Calculations on tetragonal BaSmMn2O5 (P4/mmm) with HSE06 yield a unit-cell volume (Z = 1) of 119.3 Å³.

Calculations on tetragonal BaMg4Sn2Si (P4/mmm) with r²SCAN+SOC yield a unit-cell volume (8 atoms) of 210.2 Å³.

With r²SCAN, we obtain for tetragonal Nb4WMn5 (P4/mmm) a unit-cell volume of 139.9 Å³ and a number of atoms in the cell of 10.

With LDA, we obtain for alpha-N (Pa-3) a unit-cell volume of 137.8 Å³, a number of atoms in the cell of 8 and a volume per atom of 17.22 Å³.

With PET-MAD-S 1.6 (machine-learned potential), we obtain for trigonal Cd3Hg3S2Te4 (P3m1) a unit-cell volume (Z = 1) of 384.3 Å³.

With r²SCAN, we obtain for orthorhombic SrLaMg6 (Amm2) a unit-cell volume (Z = 2) of 460.2 Å³ and a volume per atom of 28.76 Å³.

With r²SCAN, we obtain for orthorhombic Sr2IrAuIn4 (Amm2) a unit-cell volume of 399.9 Å³ and a number of atoms in the cell of 16.

Calculations on monoclinic Ag2(BF4)F2 (Pm) with r²SCANh yield a unit-cell volume of 142.8 Å³ and a number of formula units Z of 1.

Calculations on rhombohedral Ca2MgN6C6O6 (R-3) with vdW-DF2 yield a unit-cell volume (hexagonal axes, Z = 3) of 666.9 Å³ and a volume per atom of 10.59 Å³.

With HSE06, we obtain for tetragonal Au3GaBi2 (I4/mmm) a unit-cell volume of 286.9 Å³, a number of atoms in the cell of 12 and a volume per atom of 23.91 Å³.

Calculations on Ag2CdSe2 (P-3m1) with r²SCAN+rVV10 yield a unit-cell volume of 108.4 Å³ and a number of formula units Z of 1.

Calculations on orthorhombic Si2N2O (Cmc21) with PBEsol yield a unit-cell volume of 241.6 Å³ and a number of atoms in the cell of 20.

With r²SCAN, we obtain for trigonal AcAlSeO6 (P312) a unit-cell volume (9 atoms) of 113.8 Å³.

Calculations on monoclinic Pb3CdSe4 (C2/m) with r²SCAN yield a unit-cell volume of 445.1 Å³, a number of atoms in the cell of 16 and a volume per atom of 27.82 Å³.

With PET-MAD-S 1.6 (machine-learned potential), we obtain for tetragonal K2CdF2Cl2 (I4/mmm) a unit-cell volume of 364.8 Å³ and a number of formula units Z of 2.

With r²SCAN, we obtain for monoclinic PdAu3Al4 (Cc) a unit-cell volume (Z = 4) of 535.0 Å³ and a volume per atom of 16.72 Å³.

With PBE, we obtain for orthorhombic ZrTiSi2 (Pmn21) a unit-cell volume of 130.8 Å³, a number of atoms in the cell of 8 and a volume per atom of 16.35 Å³.

Calculations on HfWO5 (Pmn21) with RPBE yield a unit-cell volume (Z = 2) of 207.9 Å³ and a volume per atom of 14.85 Å³.

Calculations on hexagonal AlNb2 (P63/mmc) with SevenNet-0 (machine-learned potential) yield a unit-cell volume (Z = 2) of 104.2 Å³.

Calculations on orthorhombic Ir2InB2 (Cmmm) with r²SCAN yield a unit-cell volume of 123.3 Å³, a number of formula units Z of 2 and a volume per atom of 12.33 Å³.

With r²SCAN+rVV10, we obtain for PtZrIrS5 (C2/m) a unit-cell volume (Z = 16) of 2450 Å³ and a volume per atom of 19.14 Å³.

Calculations on orthorhombic NaCa2TaO5 (Immm) with MACE-MPA-0 (machine-learned potential) yield a unit-cell volume of 260.7 Å³, a number of atoms in the cell of 18 and a volume per atom of 14.48 Å³.

Calculations on rhombohedral Y3Au3Bi4 (R3m) with r²SCAN+rVV10 yield a unit-cell volume (hexagonal axes, 30 atoms) of 815.4 Å³.

Calculations on orthorhombic Ta2Ru5Rh (Amm2) with r²SCAN yield a unit-cell volume of 232.2 Å³ and a number of atoms in the cell of 16.